Computed values

Compound; Symmetry; Theory; Remark; Formation energy per atom [eV atom⁻¹]
Cs2SrTiCl6; #225; r2SCAN+U+rVV10; -; -2.37
Sr2RhCu; #38; r2SCAN; -; -0.18
HfZrP2S2; #44; r2SCAN; -; -1.45
LiAg2PdCl6; #1; r2SCAN; -; -0.88
MnIrP; #189; optB88-vdW; doubtful: it includes the strain energy of another functional's geometry; -0.36
BaPu(PO4)2; #12; r2SCAN; -; -2.99
KLiZnS2; I-4m2; r2SCAN; -; -1.32
KBeH3; P21/c; r2SCAN; -; -0.32